DFT results

a HfPt<sub>3</sub> contact on GaP(001) was studied in DFT-r2SCAN, where its interface energy per unit area equals 1.22 J/m2.

Within DFT-r2SCAN, a TaIr<sub>3</sub> contact on AlGaN<sub>2</sub>(0001) is found to have an interface energy per unit area of 1.83 J/m2.